Sr2ScGaSe5 (Cmc21) by r2SCAN+rVV10 (remark: without LO-TO splitting) => highest phonon wavenumber at q = 0 (without LO–TO splitting) 300 1/cm
Ti2FePtSb2 (I-42d) by r2SCAN (remark: without LO-TO splitting) => highest phonon wavenumber at q = 0 (without LO–TO splitting) 289 1/cm
CuAuCdGeS3Te (P1), P = 1 GPa by HSE06 (remark: without LO-TO splitting) => highest phonon wavenumber at q = 0 (without LO–TO splitting) 375 1/cm
CaNbB4 (P6/mmm) by PBEsol (remark: without LO-TO splitting) => highest phonon wavenumber at q = 0 (without LO–TO splitting) 795 1/cm